Simulation summary

When rubidium tetrafluoroaluminate (space group Pmmn, No. 59) is calculated with DFT-r2SCAN, the root-mean-square displacement of Rb along one axis at 298 K is 0.128 Å, the root-mean-square displacement of Al along one axis at 298 K is 0.075 Å and the root-mean-square displacement of F along one axis at 298 K is 0.117 Å.

When C₁₃H₁₄N₄O₅ (space group P1̄, No. 2) is calculated with r2SCAN+rVV10, the 2p-projected electron count per C site in the occupied bands is 2.8, the band center ε_2p − E_VBM of occupied C states is -5.28 eV, the 1s-projected electron count per H site in the occupied bands is 0.7, the band center ε_1s − E_VBM of occupied H states is -5.94 eV, the 2p-projected electron count per O site in the occupied bands is 4.5 and the band center ε_2p − E_VBM of occupied O states is -3.44 eV.